| Crystal | expt. | Theory | Remark | Result |
|---|---|---|---|---|
| PdGe/Si(100) | - | r²SCAN with HSE06 band edges | - | electron barrier 0.617 eV; hole barrier 0.502 eV |
| cubic NiAl(110)/tetragonal Si₃Ge(112) [diamond structure (110)] contact | - | r²SCAN+rVV10 with HSE06 band edges | this method failed a lab check: a barrier's change between two metals on one substrate | electron barrier 0.19 eV; hole barrier 0.63 eV |
| hexagonal ZrNi₃(0001)/cubic InSb(111)A contact | - | r²SCAN+rVV10 with HSE06 band edges | this method failed a lab check: a barrier's change between two metals on one substrate | electron barrier 0.04 eV; hole barrier 0.05 eV |
| VGe2 on Si(111) | - | r²SCAN with HSE06 band edges | - | electron barrier 0.496 eV; hole barrier 0.623 eV |
| La2Ni3 on 3C-SiC(110) | - | r²SCAN with HSE06 band edges | this method failed its lab check | electron barrier 0.57 eV; hole barrier 1.65 eV |
| a-Sc₀.₈Mg₀.₂O₁.₄–4H-SiC interface | - | r²SCAN with hybrid band edges | a learned potential made the glass; this method failed a lab check: barrier for electrons | electron barrier 0.642 eV |
| Ni/3C-SiC(110) | Ni on SiC (3C): Schottky barrier for electrons = 0.55 eV (n-type); Ni on SiC (4H): Schottky barrier for holes = 1.31 eV (1.2e+16 carriers per cm³, 300 K, p-type, I-V) | r²SCAN with HSE06 band edges | this method failed its lab check | electron barrier 0.74 eV; hole barrier 1.48 eV |
| ZrCr2 on CdS(10-10) | - | r²SCAN with HSE06 band edges | this method failed its lab check | electron barrier 0.29 eV; hole barrier 1.87 eV |
| MnNi₃/c-BN(001) | - | r²SCAN with HSE06 band edges | this method failed its lab check | electron barrier 3.54 eV; hole barrier 2.24 eV |
| tetragonal ZrH₂(101)/cubic BAs(111)B contact | - | r²SCAN+rVV10 with HSE06 band edges | this method failed a lab check: a barrier's change between two metals on one substrate | electron barrier 0.97 eV; hole barrier 0.79 eV |
| hexagonal Be(0001)/CrVO4-type InVO₄(011) contact | - | r²SCAN+rVV10 with HSE06 band edges | this method failed a lab check: a barrier's change between two metals on one substrate | electron barrier 0.637 eV; hole barrier 4.01 eV |
| LuSi/Si(100), with Ir segregated at the interface | - | r²SCAN with HSE06 band edges | this method failed its lab check | electron barrier 0.37 eV; hole barrier 0.75 eV |
| body-centered cubic Ta(110)/tetragonal ZnGeAs₂(110) contact | - | r²SCAN+rVV10 with HSE06 band edges | this method failed a lab check: a barrier's change between two metals on one substrate | electron barrier 0.51 eV; hole barrier 0.52 eV |
| CuS₂/Si(111) | - | r²SCAN with HSE06 band edges | this method failed its lab check | electron barrier 0.63 eV; hole barrier 0.49 eV |
| hexagonal Ti₂AlC(0001)/tetragonal NdOBr(001) contact | - | r²SCAN+rVV10 with HSE06 band edges | this method failed a lab check: a barrier's change between two metals on one substrate; 4f levels left out | electron barrier 1.37 eV; hole barrier 4.12 eV |
| HfNi2Ga on 6H-SiC(000-1) | - | r²SCAN with HSE06 band edges | this method failed its lab check | electron barrier 1.33 eV; hole barrier 1.58 eV |